Crystal & Space group & Theory & Result \\
\hline
HfZrSO3 & Amm2 & PBE & volume of the conventional unit cell (Z = 2) 178.6 Å³ \\
Bi2 Cl8 Hg3 S2 & C2/m, #12 & HSE06 & volume of the conventional unit cell (30 atoms) 839.7 Å³; volume per atom 27.99 Å³ \\
wurtzite InP & - & PBE & volume of the conventional unit cell (4 atoms) 106.1 Å³ \\
As1 Os1 Se1 & P21/c, #14 & r2SCAN+rVV10 & volume of the conventional unit cell 212.0 Å³; number of atoms in the cell 12 \\
Ge1 Si3 V2 & Amm2, #38 & r2SCAN+rVV10 & volume of the conventional unit cell 156.1 Å³; number of formula units Z 2 \\
Cs2 K2 Mg4 P3 Sb1 & I4mm, #107 & HSE06 & volume of the conventional unit cell 710.3 Å³; number of atoms in the cell 24 \\
HoRuB2 & Pnma & PBE & volume of the conventional unit cell (16 atoms) 197.9 Å³ \\
Al1 In1 O3 & R3m, #160 & LDA & volume of the conventional unit cell (hexagonal axes, Z = 3) 159.0 Å³; volume per atom 10.60 Å³ \\
RbTaI2Br4 & Ama2 & r2SCAN+rVV10 & volume of the conventional unit cell (32 atoms) 1232 Å³ \\
C1 Se2 Ta1 V1 & P3m1, #156 & r2SCAN+rVV10 & volume of the conventional unit cell 80.68 Å³; number of atoms in the cell 5 \\
Al4 Nb2 O24 Sn1 Ta2 Ti3 & Pm, #6 & r2SCAN & volume of the conventional unit cell (Z = 1) 377.3 Å³ \\
Al1 Cu2 Eu1 & C2/m, #12 & PBEsol & volume of the conventional unit cell (8 atoms) 151.7 Å³; volume per atom 18.97 Å³ \\
As1 P2 Rb2 & Fmmm, #69 & r2SCAN+rVV10 & volume of the conventional unit cell (40 atoms) 1290 Å³; volume per atom 32.26 Å³ \\
B1 Ge1 Ta1 & Cmcm, #63 & PBE & volume of the conventional unit cell (12 atoms) 152.2 Å³ \\
Zn4SeTe3 & R-3m & SevenNet-0 (machine-learned potential) & volume of the conventional unit cell (hexagonal axes) 545.3 Å³; number of atoms in the cell 24; volume per atom 22.72 Å³ \\
ZnAl2Te4 & Pc & r2SCAN+rVV10 & volume of the conventional unit cell 427.4 Å³; number of formula units Z 2 \\
Ni1 O8 Rb6 Si2 & P-1, #2 & r2SCAN+U & volume of the conventional unit cell 319.9 Å³; number of formula units Z 1 \\
C2 Hf1 Sc3 & P3m1, #156 & r2SCAN & volume of the conventional unit cell 206.5 Å³; number of atoms in the cell 12 \\
Zr3CoAu5Al3 & Imm2 & r2SCAN & volume of the conventional unit cell 415.6 Å³; number of atoms in the cell 24 \\
Fe3 La3 V4 & P4/nmm, #129 & r2SCAN & volume of the conventional unit cell (20 atoms) 429.8 Å³ \\
Al1 Li2 Rh1 & F-43m, #216 & LDA & volume of the conventional unit cell (Z = 4) 204.1 Å³ \\
Au1 O2 Sr1 & P4/mmm, #123 & PBEsol & volume of the conventional unit cell 59.40 Å³; number of formula units Z 1 \\
Ca2 F15 Ge3 & P1, #1 & r2SCAN+rVV10 & volume of the conventional unit cell (40 atoms) 528.8 Å³; volume per atom 13.22 Å³ \\
Zr2AlGeSi2 & Amm2 & r2SCAN & volume of the conventional unit cell (Z = 2) 208.7 Å³ \\
Ge & Ia-3, #206 & r2SCAN & volume of the conventional unit cell (16 atoms) 337.9 Å³ \\
Pd9Ag2Au & P-3m1 & r2SCAN & volume of the conventional unit cell (12 atoms) 185.6 Å³ \\
Ce1 La1 Si3 & Cmcm, #63 & r2SCAN & volume of the conventional unit cell (20 atoms) 452.2 Å³ \\
Ag3 Mg1 P1 S1 & F-43m, #216 & r2SCAN+rVV10 & volume of the conventional unit cell (96 atoms) 1716 Å³ \\
Cs2MnGeCl6 & Fm-3m & r2SCAN+U+rVV10 & volume of the conventional unit cell 1105 Å³; number of formula units Z 4 \\
Ag7 Cd1 Li4 & P-1, #2 & r2SCAN & volume of the conventional unit cell (Z = 1) 201.2 Å³ \\
Cl7 Nb3 Te1 & P-3m1, #164 & rVV10 & volume of the conventional unit cell (22 atoms) 529.0 Å³ \\
F3 W1 & Pm-3m, #221 & PBE0 & volume of the conventional unit cell 68.92 Å³; number of atoms in the cell 4 \\